Q: What does r²SCAN give for rhombohedral La3Ir8In (R3m, No. 160)?
A: The reflectivity (450 nm) is 58 %, the reflectivity (550 nm) is 61 %, the reflectivity (633 nm) is 68 % and the reflectivity (650 nm) is 68 %.

Task: estimate the r²SCAN result for monoclinic Cu2AgZn2Al2 (C2/m, No. 12).
Answer: reflectivity (450 nm) 70 %, reflectivity (550 nm) 74 %, reflectivity (633 nm) 76 % and reflectivity (650 nm) 77 %

Q: What does r²SCAN give for MgPd6Si4 (P-6m2)?
A: The reflectivity (450 nm) is 51 %, the reflectivity (550 nm) is 47 %, the reflectivity (633 nm) is 50 % and the reflectivity (650 nm) is 52 %.

Task: estimate the r²SCAN result for CrRhAl2 (Fm-3m).
Answer: reflectivity (450 nm) 40 %, reflectivity (550 nm) 41 %, reflectivity (633 nm) 40 % and reflectivity (650 nm) 41 %

Q: What does r²SCAN give for orthorhombic Sc2HfZn2 (Cmcm, No. 63)?
A: The reflectivity (450 nm) is 52 %, the reflectivity (550 nm) is 51 %, the reflectivity (633 nm) is 52 % and the reflectivity (650 nm) is 52 %.

Task: estimate the r²SCAN result for tetragonal Pd9AgZn2 (P4/mmm, No. 123).
Answer: reflectivity (450 nm) 62 %, reflectivity (550 nm) 63 %, reflectivity (633 nm) 65 % and reflectivity (650 nm) 65 %

Q: What does r²SCAN give for tetragonal ErPt2Si2 (I4/mmm, No. 139)?
A: The reflectivity (450 nm) is 44 %, the reflectivity (550 nm) is 50 %, the reflectivity (633 nm) is 53 % and the reflectivity (650 nm) is 56 %.

Q: What does r²SCAN give for monoclinic VRh8Ga2 (C2/m, No. 12)?
A: The reflectivity (450 nm) is 70 %, the reflectivity (550 nm) is 71 %, the reflectivity (633 nm) is 72 % and the reflectivity (650 nm) is 72 %.

Task: estimate the r²SCAN result for Mg9GaSn2 (P4/mmm).
Answer: reflectivity (450 nm) 75 %, reflectivity (550 nm) 78 %, reflectivity (633 nm) 75 % and reflectivity (650 nm) 74 %

Q: What does r²SCAN give for CaSc2Zn9 (R-3m)?
A: The reflectivity (450 nm) is 46 %, the reflectivity (550 nm) is 43 %, the reflectivity (633 nm) is 59 % and the reflectivity (650 nm) is 62 %.

Task: estimate the r²SCAN result for tetragonal BaIr2Zn2 (I4/mmm, No. 139).
Answer: reflectivity (450 nm) 53 %, reflectivity (550 nm) 57 %, reflectivity (633 nm) 60 % and reflectivity (650 nm) 59 %

Task: estimate the r²SCAN result for hexagonal DyRe2 (P6_3/mmc, No. 194).
Answer: reflectivity (450 nm) 55 %, reflectivity (550 nm) 60 %, reflectivity (633 nm) 65 % and reflectivity (650 nm) 66 %

Q: What does r²SCAN give for orthorhombic Sc3ZnO (Cmcm, No. 63)?
A: The reflectivity (450 nm) is 38 %, the reflectivity (550 nm) is 48 %, the reflectivity (633 nm) is 49 % and the reflectivity (650 nm) is 49 %.

Q: What does r²SCAN give for tetragonal dicalcium ruthenate (I4/mmm, No. 139)?
A: The reflectivity (450 nm) is 20 %, the reflectivity (550 nm) is 18 %, the reflectivity (633 nm) is 12 % and the reflectivity (650 nm) is 12 %.

Task: estimate the r²SCAN result for Pt2Sb (Aea2).
Answer: reflectivity (450 nm) 56 %, reflectivity (550 nm) 58 %, reflectivity (633 nm) 59 % and reflectivity (650 nm) 59 %

Task: estimate the r²SCAN result for orthorhombic Y2Cu3In (Fmmm, No. 69).
Answer: reflectivity (450 nm) 39 %, reflectivity (550 nm) 64 %, reflectivity (633 nm) 72 % and reflectivity (650 nm) 73 %

Task: estimate the r²SCAN result for Nb2Ni3B2 (Cmmm).
Answer: reflectivity (450 nm) 53 %, reflectivity (550 nm) 56 %, reflectivity (633 nm) 58 % and reflectivity (650 nm) 59 %

Task: estimate the r²SCAN result for tetragonal ScRuRh2B (P4/mmm, No. 123).
Answer: reflectivity (450 nm) 59 %, reflectivity (550 nm) 52 %, reflectivity (633 nm) 49 % and reflectivity (650 nm) 48 %

Task: estimate the r²SCAN result for orthorhombic Ba4CuAu3 (Pmm2, No. 25).
Answer: reflectivity (450 nm) 33 %, reflectivity (550 nm) 42 %, reflectivity (633 nm) 55 % and reflectivity (650 nm) 57 %

Task: estimate the r²SCAN result for orthorhombic NbRu6Al5 (Cmmm, No. 65).
Answer: reflectivity (450 nm) 46 %, reflectivity (550 nm) 39 %, reflectivity (633 nm) 34 % and reflectivity (650 nm) 34 %

Task: estimate the r²SCAN result for PdSb2O4 (P4/ncc).
Answer: reflectivity (450 nm) 21 %, reflectivity (550 nm) 21 %, reflectivity (633 nm) 21 % and reflectivity (650 nm) 21 %

Q: What does r²SCAN give for cubic HfRhCu4 (F-43m, No. 216)?
A: The reflectivity (450 nm) is 60 %, the reflectivity (550 nm) is 54 %, the reflectivity (633 nm) is 52 % and the reflectivity (650 nm) is 51 %.

Q: What does r²SCAN+rVV10 give for monoclinic La6AuAs5 (C2/m, No. 12)?
A: The reflectivity (450 nm) is 32 %, the reflectivity (550 nm) is 38 %, the reflectivity (633 nm) is 41 % and the reflectivity (650 nm) is 40 %.

Task: estimate the r²SCAN result for hexagonal DyCdGa (P-62m, No. 189).
Answer: reflectivity (450 nm) 57 %, reflectivity (550 nm) 54 %, reflectivity (633 nm) 54 % and reflectivity (650 nm) 54 %

Task: estimate the r²SCAN result for cubic GdMg3 (Fm-3m, No. 225).
Answer: reflectivity (450 nm) 52 %, reflectivity (550 nm) 61 %, reflectivity (633 nm) 59 % and reflectivity (650 nm) 58 %

Q: What does r²SCAN give for hexagonal Sc4ZnC2Sb (P-6m2, No. 187)?
A: The reflectivity (450 nm) is 46 %, the reflectivity (550 nm) is 49 %, the reflectivity (633 nm) is 49 % and the reflectivity (650 nm) is 49 %.

Task: estimate the r²SCAN result for Ca3Rh2 (R-3).
Answer: reflectivity (450 nm) 45 %, reflectivity (550 nm) 47 %, reflectivity (633 nm) 49 % and reflectivity (650 nm) 50 %

Q: What does r²SCAN give for monoclinic Ca3Ni2Ga4 (C2/m, No. 12)?
A: The reflectivity (450 nm) is 50 %, the reflectivity (550 nm) is 56 %, the reflectivity (633 nm) is 58 % and the reflectivity (650 nm) is 58 %.

Q: What does r²SCAN give for orthorhombic V3MoRu2 (Cmmm, No. 65)?
A: The reflectivity (450 nm) is 63 %, the reflectivity (550 nm) is 62 %, the reflectivity (633 nm) is 61 % and the reflectivity (650 nm) is 61 %.

Q: What does r²SCAN+rVV10 give for trigonal TiTaTe4 (P-3m1, No. 164)?
A: The reflectivity (450 nm) is 32 %, the reflectivity (550 nm) is 34 %, the reflectivity (633 nm) is 36 % and the reflectivity (650 nm) is 37 %.

Q: What does r²SCAN give for monoclinic La5Rh2Ga5 (C2/m, No. 12)?
A: The reflectivity (450 nm) is 51 %, the reflectivity (550 nm) is 53 %, the reflectivity (633 nm) is 56 % and the reflectivity (650 nm) is 57 %.

Q: What does r²SCAN give for orthorhombic Ba2RhIrSn4 (Amm2, No. 38)?
A: The reflectivity (450 nm) is 40 %, the reflectivity (550 nm) is 37 %, the reflectivity (633 nm) is 40 % and the reflectivity (650 nm) is 41 %.